DFT results

MgO4TiV [P4_122, tetragonal] by r2SCAN+U => volume of the conventional unit cell 304.6 Å³, number of atoms in the cell 28, volume per atom 10.88 Å³
GePtSiV [P4mm, tetragonal] by DFT (PBEsol) => volume of the conventional unit cell 56.99 Å³, number of formula units Z 1
CsS4ScSi [P2_1/m, monoclinic] by r2SCAN+rVV10 => volume of the conventional unit cell 351.3 Å³, number of formula units Z 2
Fe4CoPt2Ga [P4/mmm] by DFT (r2SCAN) => volume of the conventional unit cell (Z = 1) 104.3 Å³, volume per atom 13.04 Å³
InB3P2Sb2 [P3m1] by r2SCAN+D3(BJ)-ATM => volume of the conventional unit cell 143.6 Å³, number of atoms in the cell 8, volume per atom 17.95 Å³
Li2CuBi [Fm-3m] by vdW-DF-cx => volume of the conventional unit cell (Z = 4) 267.4 Å³
elpasolite AlF6NaRb2 [Fm-3m, cubic] by revPBE+D3(BJ) => volume of the conventional unit cell (Z = 4) 602.4 Å³
K2MgO6Te2 [R-3m, rhombohedral] by DFT (r2SCAN) => volume of the conventional unit cell (hexagonal axes, Z = 3) 550.4 Å³